GAM gives Ga2Al4P3As3 [P3m1] a volume of the unit cell (12 atoms) of 267.7 Å³. r2SCAN+rVV10 gives CrLiP2S7 [C2, monoclinic] a cell volume of 554.6 Å³ and a number of atoms in the cell of 22. r2SCAN+rVV10 gives Cl3N3Ti [Cm, monoclinic] a unit cell volume (Z = 2) of 265.4 Å³. EAM (force field) gives AgAl2Cu4 [R3m, rhombohedral] a volume of the conventional unit cell (hexagonal axes, 21 atoms) of 298.4 Å³. HSE06 gives Br6NiSr [R-3, rhombohedral] a cell volume V (hexagonal axes, Z = 3) of 717.4 Å³. r2SCAN+rVV10 gives NaYP4O12 [C2/c] a volume of the unit cell (72 atoms) of 875.5 Å³ and a volume per atom of 12.16 Å³. SevenNet-0 (machine-learned potential) predicts that Cu3Mo4O12 [Im-3, cubic] has a volume of the conventional unit cell of 436.6 Å³, a number of formula units Z of 2 and a volume per atom of 11.49 Å³. r2SCAN gives Pt4Zn2Zr3 [C2/m, monoclinic] a cell volume of 317.2 Å³ and a number of atoms in the cell of 18. r2SCAN+D3(BJ) gives Ga4SSe2Te [Cm, monoclinic] a volume of the unit cell of 405.3 Å³ and a number of atoms in the cell of 16. MACE-MPA-0 (machine-learned potential) predicts that Ga4Nb2Ti [I4/mmm, tetragonal] has a conventional cell volume (14 atoms) of 231.7 Å³ and a volume per atom of 16.55 Å³. r2SCAN+rVV10 predicts that Co3Nb4 [P6/mmm, hexagonal] has a unit cell volume of 100.1 Å³, a number of formula units Z of 1 and a volume per atom of 14.30 Å³. PET-OMAD-S (machine-learned potential) gives AgAlCu2 [P-6m2, hexagonal] a unit-cell volume of 54.82 Å³ and a number of atoms in the cell of 4. AM05 gives rock-salt CTa [Fm-3m, cubic] a cell volume V (8 atoms) of 87.23 Å³. r2SCAN predicts that MnInTiS3 [Cmcm] has a unit-cell volume (24 atoms) of 467.0 Å³ and a volume per atom of 19.46 Å³. BEEF-vdW gives cubic O3Sc2 [Ia-3, cubic] a unit cell volume (Z = 16) of 977.6 Å³. PET-MAD-S 1.6+D3(BJ) (machine-learned potential) predicts that Mg3S2Se [Cc, monoclinic] has a cell volume V of 563.4 Å³, a number of atoms in the cell of 24 and a volume per atom of 23.48 Å³. r2SCAN gives CuGeSbTe [R3m, rhombohedral] a unit cell volume (hexagonal axes) of 326.3 Å³ and a number of atoms in the cell of 12. PBE predicts that C3GeTi4 [P-43m, cubic] has a cell volume of 123.5 Å³, a number of formula units Z of 1 and a volume per atom of 15.43 Å³. r2SCAN gives Hf3O8Si [P-43m, cubic] a unit cell volume of 124.9 Å³, a number of atoms in the cell of 12 and a volume per atom of 10.41 Å³. SevenNet-l3i5 (machine-learned potential) gives Ce2Co2GeSi5 [Amm2, orthorhombic] a volume of the conventional unit cell (20 atoms) of 327.2 Å³. r2SCAN+rVV10 gives Ag2F18Hg2Ni [P-3, trigonal] a unit cell volume of 299.2 Å³ and a number of formula units Z of 1. r2SCAN gives Al3Co4Ga [Pmmm, orthorhombic] a volume of the conventional unit cell of 91.60 Å³ and a number of formula units Z of 1. r2SCAN predicts that MgSe [P42/mnm] has a volume of the unit cell of 218.3 Å³ and a number of formula units Z of 4. r2SCAN+rVV10 gives Fe4I2Cl13 [P-1] a unit cell volume (19 atoms) of 483.0 Å³. SevenNet-l3i5 (machine-learned potential) gives MgO6SnZn3 [R3m, rhombohedral] a cell volume (hexagonal axes, 33 atoms) of 407.5 Å³. r2SCAN predicts that HfInZr4 [Cmmm, orthorhombic] has a conventional cell volume (12 atoms) of 271.1 Å³. PET-OMat-S+D3(BJ) (machine-learned potential) predicts that Au2HgS2Se2Si [Fmm2, orthorhombic] has a unit-cell volume of 751.1 Å³, a number of atoms in the cell of 32 and a volume per atom of 23.47 Å³. r2SCAN gives BeSiZr [P63/mmc, hexagonal] a unit-cell volume (6 atoms) of 87.12 Å³ and a volume per atom of 14.52 Å³. r2SCAN predicts that Mo2V5 [C2/m, monoclinic] has a cell volume of 194.5 Å³ and a number of formula units Z of 2. LDA predicts that Ca2Mg4S3Te3 [C2/m, monoclinic] has a unit cell volume (24 atoms) of 548.5 Å³. PET-OMat-S (machine-learned potential) gives Rb4SeTe [R-3m, rhombohedral] a cell volume V (hexagonal axes) of 878.2 Å³, a number of formula units Z of 3 and a volume per atom of 48.79 Å³. r2SCAN gives MgMn4Ge3 [Amm2] a cell volume of 2723 Å³ and a number of formula units Z of 20.